Simulation summary

Formula & Space group & System & Theory & Remark & Result & lab value \\
\hline
non-crystalline aluminum zirconium oxide (Zr/(Al+Zr) = 0.22) & - & - & r2SCAN+rVV10 & a learned potential made the glass & mass density (ρ) 3.82 g cm⁻³ & - \\
hexagonal Mo2GaC(0001)/orthorhombic Si2N2O(110) & - & - & r2SCAN+rVV10 & this method failed a lab check: work of separation & separation work 2.60 J/m^2 & - \\
Pt9Rh2Ru & P4/mmm & - & r2SCAN meta-GGA & - & bandgap calculated with spin–orbit coupling (SOC) 0.00 eV & - \\
AlAsCdSe & R3m & - & HSE06 hybrid DFT & - & calculated smallest valence-to-conduction band separation at the same k-point 2.01 eV; bandgap calculated with spin–orbit coupling (SOC) 1.89 eV; calculated lowest direct bandgap including spin-orbit interaction 1.89 eV & - \\
Cl6In3KTl2 & C2/m & - & r2SCAN+SOC & - & hole-band spin splitting 0.00 meV; spin-splitting coefficient αVB 0.00 eV Å; magnitude of the conduction-band spin splitting 0.00 meV; conduction-band spin-splitting constant α 0.00 eV Å & - \\
Hf6CuSb2 & P-62m & - & r2SCAN meta-GGA & - & Fermi-level DOS projected onto Hf 5d orbitals (per eV per Hf atom) 0.84; Fermi-level DOS projected onto Cu 3d orbitals (per eV per Cu atom) 0.24; Fermi-level DOS projected onto Sb 5s orbitals (per eV per Sb atom) 0.010; Fermi-level DOS projected onto Sb 5p orbitals (per eV per Sb atom) 0.065 & - \\
Ge2HfSc2 & P4/mbm & - & r2SCAN meta-GGA & - & optical absorption per unit volume of a small spherical particle in water between 400 and 700 nm 15 μm²/μm³; optical absorption per unit volume of a small spherical particle in water between 700 and 1350 nm 7.9 μm²/μm³ & - \\
Y2VO4(AsO4) & I-4m2 & electrons & r2SCAN+SOC & - & thermopower S with 1e+18 carriers/cm³ at room temperature -599 μV/K; thermopower S with 1e+19 carriers/cm³ at room temperature -402 μV/K; thermopower S with 1e+20 carriers/cm³ at room temperature -211 μV/K; thermopower S with 1e+21 carriers/cm³ at room temperature -64 μV/K & - \\
Ca3O6Se & R-3 & - & r2SCAN meta-GGA & without LO-TO splitting & maximum zone-center phonon frequency (no LO-TO splitting) 701 cm⁻¹ & - \\
CaAg2O4 & I41/a & Cl on O's site & DD-RSH-CAM & further charges may be stable & trap level Et − Ev (+1/0) 2.13 eV; trap depth Ec − Et (+1/0) 0.84 eV & - \\
Al2LiO6Sb & R3 & - & r2SCAN meta-GGA & - & electron DOS mass mde 0.47 m₀; CB effective density of states at room temperature 8e+18 cm^-3; energy difference between the first and second conduction bands 4.93 eV; effective mass of holes 4.1 m₀; DOS effective mass m*_DOS (holes) 13 m₀; Nv at room temperature 1.2e+21 cm^-3 & - \\
Cu2MgO4 & I41/a & - & r2SCAN meta-GGA & - & splitting of the top two valence bands 0.15 eV & - \\
CdLi2S4Sn & Pmn21 & F substituting for S (FS), under growth conditions most conducive to the defect, on the 2a site at (0, 0.34, 0.11) & r2SCAN with HSE06 band edges & further charges may be stable & defect formation energy at mid-gap 1.35 eV & - \\
F3GaV & Pm-3m & biaxially strained by +1% in the (001) plane & HSE06 hybrid DFT & - & mean atomic volume 14.5 Å³ per atom & - \\
BaO4Y2 & Pnma & O 1s core level, reference: IrO2, in space group 136 & r2SCAN meta-GGA & - & core-level binding energy referenced to the VBM 527.37 eV; core-level shift -2.63 eV; initial-state contribution to the core-level shift -4.14 eV; final-state contribution to the core-level shift 1.51 eV & - \\
INdS & R-3m & - & r2SCAN+rVV10 & - & calculated density 4.97 g cm⁻³; E_compound − E_competing phases -3 meV atom⁻¹ & density 5.01 g/cm³ (rhombohedral, X-ray density) \\